Simulation summary

compound & space group & theory & result \\
\hline
SnSi7 & P-43m & PET-OMAD-S (machine-learned potential) & volume of the conventional unit cell 172.5 Å³; number of atoms in the cell 8 \\
RhPtSi & F-43m & r2SCAN & volume of the conventional unit cell (12 atoms) 177.9 Å³ \\
WAg5Zn4 & P4/mmm & HSE06 & volume of the conventional unit cell 159.3 Å³; number of atoms in the cell 10; volume per atom 15.93 Å³ \\
NaCl-type lanthanum monosulfide & - & WC & volume of the conventional unit cell (Z = 4) 196.6 Å³; volume per atom 24.57 Å³ \\